First-principles data

## rhombohedral potassium metaborate (R$\bar{3}$c, No. 167)
r2SCAN+D3 results
unit-cell volume (hexagonal axes): 996.5 Å³
number of formula units Z: 18
volume per atom: 13.84 Å³

## tetragonal UPO (P4/nmm, No. 129)
hybrid DFT (HSE06) results
remark: doubtful
volume of the conventional unit cell: 92.04 Å³
number of formula units Z: 2

## CrFeCo2P2 (P-62m)
PET-OMat-S (machine-learned potential) results
unit cell volume: 199.0 Å³
number of atoms in the cell: 18

## orthorhombic tungstia (Cmcm, No. 63)
DFT (PBE) results
unit cell volume: 226.0 Å³
number of formula units Z: 4

## tetragonal Ga$_4$SnSb$_2$Te (I$\bar{4}$, No. 82)
r2SCAN+rVV10 results
conventional cell volume: 463.4 Å³
number of atoms in the cell: 16

## Hf3InN (Cmcm)
DFT (r2SCAN) results
conventional cell volume: 353.8 Å³
number of formula units Z: 4

## γ-copper monobromide
LAK results
cell volume V: 192.4 Å³
number of formula units Z: 4
volume per atom: 24.05 Å³

## zinc blende cadmium(II) telluride
r2SCAN+rVV10 results
unit-cell volume (Z = 4): 277.2 Å³
volume per atom: 34.65 Å³

## monoclinic LaPtF$_7$ (P2$_1$/c, No. 14)
DFT (r2SCAN) results
cell volume (Z = 4): 568.1 Å³

## InGaP2O8 (C2)
PBE0 results
unit cell volume: 378.9 Å³
number of formula units Z: 2

## tetragonal BaCeMn$_2$O$_6$ (P4/mmm, No. 123)
DFT (PBEsol) results
unit cell volume (Z = 1): 114.9 Å³

## TiVRh (P2/c)
PET-OMAD-S (machine-learned potential) results
unit cell volume: 336.1 Å³
number of formula units Z: 8

## Na2CdSnS4 (C2)
DFT (r2SCAN) results
cell volume (Z = 2): 427.5 Å³

## trigonal CaScCu$_2$Al$_2$ (P$\bar{3}$m1, No. 164)
hybrid DFT (HSE06) results
cell volume: 117.5 Å³
number of atoms in the cell: 6

## hexagonal Y$_8$Au (P$\bar{6}$2m, No. 189)
DFT (PBEsol) results
cell volume V (9 atoms): 261.3 Å³

## orthorhombic LaSi$_5$ (Immm, No. 71)
PET-OMAD-S (machine-learned potential) results
unit-cell volume (Z = 2): 213.4 Å³

## CsCl-type ScAl
PET-MAD (a learned potential that was trained on r2SCAN), at its own relaxed structure and not DFT's results
volume of the conventional unit cell (2 atoms): 38.38 Å³
volume per atom: 19.19 Å³

## monoclinic Cd$_3$Zn$_2$Se$_3$Te$_2$ (Cm, No. 8)
N12 results
cell volume: 564.9 Å³
number of formula units Z: 2
volume per atom: 28.24 Å³

## monoclinic MgNi$_6$Al$_3$ (P2$_1$/m, No. 11)
DFT (r2SCAN) results
conventional cell volume: 235.6 Å³
number of formula units Z: 2

## Sn2HgSeTe2 (Imm2)
vdW-DF-cx results
conventional cell volume: 347.7 Å³
number of formula units Z: 2

## antiperovskite Mn$_3$HgN (Pm$\bar{3}$m, No. 221)
DFT (r2SCAN) results
unit-cell volume (Z = 1): 68.95 Å³

## tetragonal Sr$_4$ZnIn (P4/mmm, No. 123)
r2SCAN+SOC results
cell volume V (6 atoms): 234.4 Å³
volume per atom: 39.06 Å³

## orthorhombic TiTaW$_6$ (Amm2, No. 38)
AM05 results
unit cell volume: 251.8 Å³
number of atoms in the cell: 16
volume per atom: 15.74 Å³

## W3ReSe8 (P-6m2)
PBE+D3(BJ) results
unit cell volume: 236.6 Å³
number of formula units Z: 1
volume per atom: 19.71 Å³